Task: estimate the DFT-r2SCAN result for AlGa3NiY (Cmcm).
Answer: width of hyperbolic range 0.00 eV and mean interband ε2 from 800 to 2500 nm 43

Q: What does DFT-r2SCAN give for EuCdO2H2Cl2 (P3m1)?
A: The mean Bader charge (Eu) is 1.65 e, the mean Bader charge (Cd) is 1.27 e, the mean Bader charge (O) is -1.28 e, the mean Bader charge (H) is 0.58 e and the mean Bader charge (Cl) is -0.76 e.

Task: estimate the DFT-PBEsol result for CrCaF6 (R-3).
Answer: lowest optical phonon at the zone centre (negative if imaginary) 51.42 cm⁻¹

Task: estimate the r2SCAN+rVV10 with HSE06 band edges result for a vacancy on the S sublattice (V_S) in orthorhombic silicon disulfide (Ibam) (remark: further charges may be stable).
Answer: unpaired electrons (charge 0) 0.00 and unpaired electrons (charge -1) 1